Computed values

r2SCAN+rVV10 run on (H3O)CdCl2F (P-3m1) finished: unit-cell volume (Z = 2) = 222.6 Å³
PBEsol run on cubic IrBi3 intermetallic (#204) finished: unit-cell volume (Z = 8) = 904.1 Å³
PBEsol run on MgHfIrGa (F-43m) finished: unit-cell volume (16 atoms) = 255.2 Å³
r²SCAN run on tetragonal Pt2NiGa intermetallic (#123) finished: unit-cell volume (4 atoms) = 55.00 Å³
OFR2 run on orthorhombic Ag8GeS6 (#33) (remark: it relaxed far from the starting structure) finished: unit-cell volume = 1171 Å³, number of formula units Z = 4
PBE run on ZnAl2S4 (Fd-3m) finished: unit-cell volume (56 atoms) = 1026 Å³
PBEsol run on monoclinic magnesium hafnate (#12) finished: unit-cell volume (20 atoms) = 249.6 Å³
r²SCAN run on orthorhombic Na2FeO(PO4) (#60) finished: unit-cell volume (72 atoms) = 848.9 Å³
r²SCAN run on Ca2Zr3O8 (C2/m) finished: unit-cell volume = 371.8 Å³, number of atoms in the cell = 26, volume per atom = 14.30 Å³
WC run on RbNaAg2Te2 (P-3m1) finished: unit-cell volume (6 atoms) = 172.8 Å³, volume per atom = 28.80 Å³
r²SCAN run on orthorhombic NbW intermetallic (#65) finished: unit-cell volume (Z = 2) = 67.05 Å³
r²SCAN run on tetragonal LiSrHF2 (#123) finished: unit-cell volume = 110.8 Å³, number of formula units Z = 2, volume per atom = 11.08 Å³